WC predicts that NiO in P42/mnm has a volume of the unit cell of 86.87 Å³ and a number of formula units Z of 4. r2SCAN+rVV10 gives PbS in Pnma a cell volume of 208.7 Å³ and a number of atoms in the cell of 8.